At the r2SCAN+U level, CdNp4O12 (C2/m) shows a cadmium electric field gradient (V_zz) of 20.4 ×10²¹ V/m² and an electric field gradient asymmetry η at the cadmium nucleus of 0.08.
According to r2SCAN+rVV10, non-crystalline YHfLaON (16.4 at.% Y, 16 at.% Hf, 9.7 at.% La, 31.9 at.% O and 26.1 at.% N) (remark: a learned potential made the glass) has a mass density ρ_m of 6.92 g/cm^3.
At the r2SCAN with HSE06 band edges level, a K-for-Ge substitution (K_Ge) in zinc-blende Ge0.5Si0.5 shows a no. of unpaired e⁻ (charge +1) of 0.00, a no. of unpaired e⁻ (charge 0) of 1, a no. of unpaired e⁻ (charge -1) of 0.00 and a no. of unpaired e⁻ (charge -2) of 1.
At the DD-RSH-CAM level, an O vacancy defect (v_O) in orthorhombic LaYO3 (8d site (0.19, 0.57, 0.69)) (remark: further charges may be stable) shows a 0–0 transition energy for hole capture starting from charge state +1 of 4.10 eV, an average phonon energy ⟨ħω⟩ for hole trapping at a defect of charge +1 of 48 meV and a free-to-bound emission peak (radiative hole capture, initial q = +1) of 3.04 eV.
According to r2SCAN+U, CaVF5 (#14) has a heat of formation of -3.6 eV atom⁻¹.
According to r2SCAN with HSE06 band edges, SiGe(100) with an Er2Pt overlayer (remark: this method failed its lab check; 4f levels left out) has a φ_Bp of 0.77 eV.
According to r2SCAN, Ca6AuZn5 (#65) has a ρ × λ (worst axis) of 14.8 ×10⁻¹⁶ Ω m².
At the r2SCAN+U level, Y2V2O7 (#2) shows an elastic constant C44 of 41.1 GPa, an elastic constant C55 of 56.0 GPa, an elastic constant C66 of 37.6 GPa, an elastic constant C14 of 1.9 GPa, an elastic constant C15 of 7.8 GPa and an elastic constant C16 of -24.2 GPa.